K₃BAs₂ (C2/c, no. 15)
functional: r2SCAN+rVV10
one-dimensional rms displacement of K atoms at 298 K: 0.175 Å
one-dimensional rms displacement of B atoms at 298 K: 0.136 Å
one-dimensional rms displacement of As atoms at 298 K: 0.159 Å

CaPt5 (P6/mmm)
functional: DFT-r2SCAN
one-dimensional rms displacement of Ca atoms at 298 K: 0.130 Å
one-dimensional rms displacement of Pt atoms at 298 K: 0.077 Å

CuMnVO₄ (Cmcm, no. 63)
functional: r2SCAN+U
one-dimensional rms displacement of Cu atoms at 298 K: 0.181 Å
one-dimensional rms displacement of Mn atoms at 298 K: 0.086 Å
one-dimensional rms displacement of V atoms at 298 K: 0.073 Å
one-dimensional rms displacement of O atoms at 298 K: 0.095 Å

Y₂ZnS₄ (Pnma, no. 62)
functional: DFT-r2SCAN
one-dimensional rms displacement of Y atoms at 298 K: 0.096 Å
one-dimensional rms displacement of Zn atoms at 298 K: 0.112 Å
one-dimensional rms displacement of S atoms at 298 K: 0.098 Å

ruthenium monosilicide (RuSi) (C2/m, no. 12)
functional: DFT-r2SCAN
one-dimensional rms displacement of Ru atoms at 298 K: 0.057 Å
one-dimensional rms displacement of Si atoms at 298 K: 0.066 Å

KMgAs (P4/nmm, no. 129)
functional: r2SCAN+rVV10
one-dimensional rms displacement of K atoms at 298 K: 0.138 Å
one-dimensional rms displacement of Mg atoms at 298 K: 0.104 Å
one-dimensional rms displacement of As atoms at 298 K: 0.099 Å

Tl₂Hg₂PdCl₈ (C2/m, no. 12)
functional: r2SCAN+rVV10
one-dimensional rms displacement of Tl atoms at 298 K: 0.174 Å
one-dimensional rms displacement of Hg atoms at 298 K: 0.174 Å
one-dimensional rms displacement of Pd atoms at 298 K: 0.125 Å
one-dimensional rms displacement of Cl atoms at 298 K: 0.167 Å

Ba₇Ti(BO₃)₆ (R3̄, no. 148)
functional: DFT-r2SCAN
one-dimensional rms displacement of Ba atoms at 298 K: 0.101 Å
one-dimensional rms displacement of Ti atoms at 298 K: 0.076 Å
one-dimensional rms displacement of B atoms at 298 K: 0.089 Å
one-dimensional rms displacement of O atoms at 298 K: 0.107 Å